Computed values

At the DFT-r2SCAN level, double perovskite GdSr2SbO6 shows a vibrational entropy (50 K) of 18 J/(mol K), a vibrational entropy (100 K) of 67 J/(mol K), a vibrational entropy (200 K) of 161 J/(mol K), a vibrational entropy (298 K) of 235 J/(mol K), a vibrational entropy (600 K) of 390 J/(mol K) and a vibrational entropy (1000 K) of 513 J/(mol K).
At the DFT-r2SCAN level, CaBaLi2P2 (P-3m1, no. 164) shows a vibrational entropy (50 K) of 18.0 J/(mol K), a vibrational entropy (100 K) of 55.8 J/(mol K), a vibrational entropy (200 K) of 124.8 J/(mol K), a vibrational entropy (298 K) of 175.8 J/(mol K), a vibrational entropy (600 K) of 274.2 J/(mol K) and a vibrational entropy (1000 K) of 349.2 J/(mol K).